SCAN predicts that Ti₃SnC₂Se₂ (space group P3m1) (at 6 GPa) has a DOS within ~0.2 eV of E_F of 0.362 states/eV per atom.
WC gives Ag3Cu (space group P63/mmc) (on the lattice of Pt3Cu) a DOS within ~0.2 eV of E_F of 0.309 states/eV per atom.
DFT (LDA) predicts that Zr₆GeSb (space group Pm3̄) (on the lattice of Nb6GeSb) has a DOS within ~0.2 eV of E_F of 1.111 states/eV per atom.
hybrid DFT (HSE06) gives Zn₄PtY₅(110) surface (space group P4/mmm) (10.0 Å film) a DOS within ~0.2 eV of E_F of 0.729 states/eV per atom.
hybrid DFT (HSE06) gives Ga₂Fe₂O₅ (space group P3̄m1) a DOS within ~0.2 eV of E_F of 0.116 states/eV per atom, a spin polarization P close to the Fermi level of -86.35 % and a max. atomic spin moment m_s of 3.650 μ_B.
OFR2 gives PdZr₃Hf₃Sb₂ (space group P6̄2m) (+3% biaxial strain in the (0001) plane) a DOS within ~0.2 eV of E_F of 0.527 states/eV per atom, an energy relative to the unstrained structure of 26.29 meV atom⁻¹ and an average in-plane normal stress (+ tensile, − compressive) of 6.546 GPa.
DFT (LDA) predicts that Pb₂Mg₄BaSi (space group P4/mmm) has a DOS within ~0.2 eV of E_F of 0.339 states/eV per atom.
MS-B86bl predicts that SnIrRuMg (space group F4̄3m) has a DOS within ~0.2 eV of E_F of 0.339 states/eV per atom and a ⟨v_F⟩ of 7.589 10⁵ m/s.
DFT (r2SCAN) predicts that Ga₄N₃P (space group P3m1) has a DOS within ~0.2 eV of E_F of 0.050 states/eV per atom.
WC predicts that ScCaSeS (space group R3m) has a DOS within ~0.2 eV of E_F of 0.457 states/eV per atom and a ⟨v_F⟩ of 4.693 10⁵ m/s.
WC predicts that RhNiSi4 (space group R-3m) has a DOS within ~0.2 eV of E_F of 0.193 states/eV per atom.
DFT (LDA) predicts that Hf3Fe4Ga (space group R-3m) has a DOS within ~0.2 eV of E_F of 1.021 states/eV per atom.